GaAlN2 (P3m1, trigonal) was studied in r2SCAN+rVV10, where its conventional cell volume (4 atoms) equals 43.36 Å³.
Within WC, SnTl2Se2O8 (R-3m) is found to have a conventional cell volume (hexagonal axes, Z = 3) of 627.4 Å³.
KNi2In9 (P6/mmm, hexagonal) was studied in r2SCAN+rVV10, where its conventional cell volume equals 283.1 Å³ and its number of formula units Z equals 1.
Ca2CoAu3 (C2/m, monoclinic) was studied in HSE06, where its conventional cell volume (12 atoms) equals 249.1 Å³.